Computed values

Compound  Space group  Method  Result
monoclinic Cu₂CdSnTe₃S  Cm  r2SCAN  unit cell volume 444.0 Å³; number of atoms in the cell 16; volume per atom 27.75 Å³
MgAlSi4  P2/m  PET-OMat-S (machine-learned potential)  unit cell volume (Z = 1) 111.8 Å³
cubic Ta₃Hg  Pm3̄n  HSE06  unit cell volume (Z = 2) 146.5 Å³; volume per atom 18.31 Å³
In5GaAs6  P-4m2  optB88-vdW  unit cell volume 348.8 Å³; number of formula units Z 1
trigonal In₃P₂Sb  P3m1  PBEsol  unit cell volume (Z = 1) 169.8 Å³
monoclinic LuScTl₂Se₄  P2/m  PET-OMat-S (machine-learned potential)  unit cell volume 220.3 Å³; number of atoms in the cell 8
Zn3S2Se  P3m1  PET-MAD-S 1.6 (machine-learned potential)  unit cell volume (Z = 2) 247.4 Å³; volume per atom 20.62 Å³
orthorhombic Y₂ZrGeSe₆  Pnnm  r²SCAN+rVV10  unit cell volume 953.6 Å³; number of formula units Z 4
orthorhombic TiNb₃Mo₅  Imm2  PBEsol  unit cell volume 287.5 Å³; number of formula units Z 2
cubic Sr₃CaCu  Pm3̄m  r2SCAN  unit cell volume 225.4 Å³; number of atoms in the cell 5
Th3Mo2Os5  R-3m  r2SCAN  unit cell volume (hexagonal axes, Z = 18) 3463 Å³
LiAgPbCl6  P-31c  r²SCAN+rVV10  unit cell volume 424.3 Å³; number of atoms in the cell 18; volume per atom 23.57 Å³
Al2B2N3As  Cm  PBEsol  unit cell volume (Z = 2) 197.5 Å³
B7N5As2  I-4m2  r2SCAN  unit cell volume (28 atoms) 219.3 Å³
BC2P  Pmm2  PBEsol  unit cell volume 32.89 Å³; number of atoms in the cell 4
hexagonal HgAl₅  P6̄m2  PET-OMAD-S (machine-learned potential)  unit cell volume (Z = 1) 105.2 Å³